Formula	Symmetry	Case	Functional	Remark	Result
ZrCoPtIn	F-43m, No. 216	-	r2SCAN	-	mean Bader atomic volume of zirconium 13.3 Å^3; mean Bader atomic volume of cobalt 14.9 Å^3; mean Bader atomic volume of platinum 23.3 Å^3; mean Bader atomic volume of indium 16.7 Å^3
VMnZn	I4mm, No. 107	-	HSE06	-	DOS within ~0.2 eV of EF 0.223 states/eV per atom; mean Fermi speed 2.862 10⁵ m/s; Hill shear modulus 107.0 GPa; polycrystalline Young's modulus (Hill) 266.6 GPa; stiffness matrix element C11 352.1 GPa; stiffness matrix element C12 122.7 GPa
Ba2CaBi2	Cmc21, No. 36	carbon substituting for bismuth (CBi), 4a position with (x, y, z) = (0, 0.18, 0.74)	HSE06	-	(0/-1) defect level above the top of the valence band 0.90 eV; (0/-1) defect level below the bottom of the conduction band 0.47 eV
Nd3NiGaSe7	P63, No. 173	-	r2SCAN	-	elastic stiffness C11 84.6 GPa; elastic stiffness C12 28.1 GPa; elastic stiffness C13 41.5 GPa; elastic stiffness C33 82.5 GPa; elastic stiffness C44 29.0 GPa
LaSc3(BO3)4	C2/c	(10-2) surface, ending in half a plane of B4O12 over LaSc3	r2SCAN	-	calculated surface bandgap Eg 3.84 eV
Ti3SiO6	P1	-	r²SCAN+U	-	total magnetic moment per atom 0.0 μB per atom
Ba2YScS5	Cmc21, No. 36	-	r²SCAN+rVV10	-	Ba root mean square displacement (1D RMSD) at 298 K 0.098 angstrom; Y root mean square displacement (1D RMSD) at 298 K 0.087 angstrom; Sc root mean square displacement (1D RMSD) at 298 K 0.098 angstrom; S root mean square displacement (1D RMSD) at 298 K 0.097 angstrom
alpha-silicon nitride	P31c, No. 159	silicon self-interstitial (Si_i), in the growth limit that most favours this defect	r²SCAN with HSE06 band edges	-	defect formation energy at the valence band maximum (q = +3) -0.69 eV; defect formation energy at the valence band maximum (q = +1) 2.60 eV; defect formation energy at the valence band maximum (q = 0) 6.25 eV; defect formation energy at the valence band maximum (q = -1) 10.41 eV
RaSm2Mn2O7	I4/mmm	-	r²SCAN+U	4f levels left out	calculated fundamental gap including spin–orbit effects 0.00 eV
nickel dioxide	P63mc, No. 186	-	r²SCAN and r²SCAN+U and r²SCAN+U+rVV10	signs depend on the cell's orientation	ionic part of the EO coefficient r51 -0.04 pm/V; ionic part of the EO coefficient r33 0.02 pm/V; ionic part of the EO coefficient r13 0.00 pm/V
Mg2ZnS3	Cmc21, No. 36	-	r²SCAN+rVV10	-	total magnetic moment per atom 0.0 μB per atom
Cs3TiF7	P4/mbm, No. 127	-	r2SCAN	-	first-neighbor distance r(Ti–F) 1.87 angstrom; first-neighbor distance r(Cs–F) 2.98 angstrom